First-principles data

Calculations on CsKNaPO4 (P2_13) with r2SCAN yield a unit cell volume (Z = 4) of 546.6 Å³. With PBE, we obtain for SiGe (P3m1) a unit cell volume of 132.6 Å³ and a number of atoms in the cell of 6. With r2SCAN, we obtain for MoCoP (P4/nmm) a unit cell volume of 72.84 Å³, a number of formula units Z of 2 and a volume per atom of 12.14 Å³. Calculations on KNi3Si6 (P-3m1) with r²SCAN+rVV10 yield a unit cell volume (Z = 1) of 157.5 Å³. With PBEsol, we obtain for CdSnO3 (R32) a unit cell volume (hexagonal axes, 30 atoms) of 388.9 Å³ and a volume per atom of 12.96 Å³. With r²SCAN+rVV10, we obtain for Nb2RuCu (P4/mmm) a unit cell volume of 60.09 Å³ and a number of formula units Z of 1. Calculations on K3SbS4 (potassium thioantimonate) (Cmc2_1) with r²SCAN+D3 yield a unit cell volume of 906.2 Å³, a number of formula units Z of 4 and a volume per atom of 28.32 Å³. With r2SCAN, we obtain for Mn5Rh4Pt (R-3m) a unit cell volume (hexagonal axes) of 426.3 Å³ and a number of atoms in the cell of 30. Calculations on Rh3PtAl4 (Pmmm) with HSE12 yield a unit cell volume (8 atoms) of 106.8 Å³. With PBEsol, we obtain for Ag2HgSnS4 (I-42m) a unit cell volume (Z = 2) of 382.7 Å³. Calculations on Mg4AgGa5 (P4/mmm) with PBEsol yield a unit cell volume of 179.9 Å³ and a number of formula units Z of 1. Calculations on Pt3Se4Te2 (C2/m) with PBE yield a unit cell volume of 427.8 Å³ and a number of formula units Z of 2. Calculations on orthorhombic lanthanum scandate with PBEsol yield a unit cell volume of 261.2 Å³ and a number of atoms in the cell of 20. With SevenNet-0 (machine-learned potential), we obtain for KHfF5 (Immm) a unit cell volume of 286.6 Å³, a number of formula units Z of 2 and a volume per atom of 20.47 Å³. Calculations on MgZnSi2O6 (R3) with MACE-MPA-0 (machine-learned potential) yield a unit cell volume (hexagonal axes, 30 atoms) of 275.4 Å³ and a volume per atom of 9.181 Å³. With PBEsol, we obtain for L12 Fe3Pt (Pm-3m) a unit cell volume of 49.56 Å³, a number of atoms in the cell of 4 and a volume per atom of 12.39 Å³. With r2SCAN, we obtain for K2Pb2Si2O7 (P-3m1) a unit cell volume (Z = 1) of 211.4 Å³. With r2SCAN, we obtain for Na4SnO4 (sodium orthostannate) (P-42_1c) a unit cell volume of 246.8 Å³, a number of formula units Z of 2 and a volume per atom of 13.71 Å³. Calculations on NaSi2N3 (Cmc2_1) with r²SCAN+rVV10 yield a unit cell volume (24 atoms) of 251.8 Å³. Calculations on Mg3ZnO4 (Cmmm) with rigid-ion Morse (force field) yield a unit cell volume of 150.5 Å³, a number of atoms in the cell of 16 and a volume per atom of 9.407 Å³. With MACE-MPA-0 (machine-learned potential), we obtain for Mn5Ir (Cmmm) a unit cell volume (12 atoms) of 143.0 Å³. Calculations on TeO2 (tellurium dioxide) (P4_12_12) with r²SCAN+rVV10 yield a unit cell volume (12 atoms) of 202.2 Å³. With r²SCAN+SOC, we obtain for ZrV2C (P6_3/mmc) a unit cell volume (Z = 2) of 110.1 Å³. Calculations on Cd2HgO3 (R-3m) with PBEsol yield a unit cell volume (hexagonal axes) of 268.8 Å³, a number of atoms in the cell of 18 and a volume per atom of 14.93 Å³.